Calculated properties

Calculations on hexagonal diamond silicon (uniaxial strain ε = -1% along [0001]) with DFT-r2SCAN yield an average transverse strain of 0.143 %.
Calculations on MnCo2InN (P4/mmm) (+0.8% uniaxial strain along [001]) with DFT-PBEsol yield an average transverse strain of -0.147 %.